First-principles data

## single-layer MoSe$_{2}$/Pb(111)
r²SCAN+rVV10 with HSE06 band edges results
remark: this method failed a lab check: a barrier's change between two contacts, against spectra
E$_{c}$ − E$_{F}$ at the interface: 0.452 eV
E$_{F}$ − E$_{v}$ at the interface: 1.35 eV

## RbYO$_{2}$ (space group R$\bar{3}$m)
r²SCAN+U ΔSCF, scaled to measurement results
estimated lowest 4f→5d absorption energy of Ce³⁺: 2.20 eV

## BeAm$_{2}$Si$_{2}$O$_{7}$ (space group P$\bar{4}$2$_{1}$m)
r²SCAN results
magnetic moment per atom: 1.17 Bohr magnetons per atom

## platinum(II) sulfide (space group P4$_{2}$/m), platinum self-interstitial (Pt$_{i}$)
r²SCAN with HSE06 band edges results
remark: further charges may be stable
emission FWHM at 300 K for electron capture in charge state +2: 0.18 eV

## Pt5Al (space group P-62m)
r²SCAN-L results
near-Fermi-level density of states (DOS, window half-width ≈ 0.2 eV): 0.953 states/eV per atom

## Ga$_{6}$Ge$_{5}$ (space group R$\bar{3}$c)
r²SCAN results
ΔE$_{f}$: 0.07 eV/atom

## GaTaSe$_{2}$ (space group P$\bar{6}$m2)
r²SCAN results
principal component of the electric field gradient at the gallium site: 0.19 ×10²¹ V/m²
EFG asymmetry (Ga): 0.00
magnitude of the Ga quadrupole coupling constant: 0.803 MHz
highest zero-field quadrupole resonance frequency of the Ga nuclei: 0.402 MHz
principal component of the electric field gradient at the tantalum site: -11.0 ×10²¹ V/m²
EFG asymmetry (Ta): 0.00

## C14H18ClNO2 (space group P-1)
r²SCAN+rVV10 results
principal component of the electric field gradient at the nitrogen site: -10.8 ×10²¹ V/m²
EFG asymmetry (N): 0.03
magnitude of the N quadrupole coupling constant: 5.32 MHz
highest zero-field quadrupole resonance frequency of the N nuclei: 4.03 MHz
principal component of the electric field gradient at the chlorine site: 34.3 ×10²¹ V/m²
EFG asymmetry (Cl): 0.10

## Sc$_{3}$AgGa$_{2}$ (space group P4/mmm)
r²SCAN results
distance between the nearest scandium and gallium atoms: 2.88 angstrom
distance between the nearest scandium and silver atoms: 2.95 angstrom

## VB3 (space group C2/m)
r²SCAN results
minimum over directions of the phonon-limited resistivity ρ at 300 K (r2SCAN, with SOC correction if any): 8.61 uOhm cm

## LiTaO3 (space group Pm-3m)
r²SCAN results
arithmetic mean of the Voigt and Reuss shear moduli: 113.3 GPa
VRH-averaged elastic modulus E: 288.9 GPa
C$_{11}$: 485.2 GPa
C$_{12}$: 78.22 GPa
C$_{44}$: 74.94 GPa
experiment: LiTaO3 (R3c): Young's modulus = 200 GPa (approximate value); LiTaO3 (trigonal, R3c): shear modulus = 92.02 GPa (298 K, Hill average of measured adiabatic single-crystal elastic constants)

## MgV4O8 (space group C2), (001) surface, ending in V2O2 over O, from the bulk band edges
HSE results
surface electron affinity (EA): 3.24 eV

## Fe$_{2}$CoCuN (space group P4/mmm)
r²SCAN results
principal component of the electric field gradient at the copper site: -1.40 ×10²¹ V/m²
EFG asymmetry (Cu): 0.00
magnitude of the Cu quadrupole coupling constant: 7.47 MHz
highest zero-field quadrupole resonance frequency of the Cu nuclei: 3.74 MHz
principal component of the electric field gradient at the nitrogen site: 0.32 ×10²¹ V/m²
EFG asymmetry (N): 0.00

## NiCr$_{2}$GeO$_{6}$ (space group Pnma)
r²SCAN+U results
bulk modulus B: 158 GPa

## CaB$_{2}$Se$_{4}$ (space group I4/m), on the lattice of CaB2S4
RS-DDH results
theoretical energy gap: 2.56 eV

## RbAg$_{2}$CuS$_{2}$ (space group I4/mmm), on the lattice of RbNa2CuS2
HSE results
theoretical energy gap: 1.22 eV